compound & symmetry & theory & result \\
\hline
Zr$_2$Ge & I4/mcm & PBEsol & volume of the unit cell (Z = 4) 233.4 Å³ \\
Al$_2$B$_2$P$_3$N & P-6m2 & rVV10 & unit-cell volume 151.3 Å³; number of formula units Z 1 \\